DFT results

the Bethe-Salpeter equation (on r2SCAN's bands) gives SrNd2Al2O7 (I4/mmm) a binding energy of the lowest singlet exciton by the Bethe-Salpeter equation of 0.410 eV, a height of the lowest singlet exciton above the lowest triplet of 16.0 meV and a separation of the lowest singlet from the first that isn't dark of 0.000 meV.

the Bethe-Salpeter equation (on r2SCAN's bands) gives orthorhombic NdOF (Pnma, No. 62) a binding energy of the lowest singlet exciton by the Bethe-Salpeter equation of 0.728 eV, a height of the first bright exciton above the lowest singlet of 131 meV, a separation of the lowest singlet from the first that isn't dark of 102 meV, a total oscillator strength of the first bright exciton of 1.56 per nm³, a best-polarised oscillator strength of the first bright exciton of 4.7 per nm³ and a height of the lowest singlet exciton above the lowest triplet of 47.6 meV.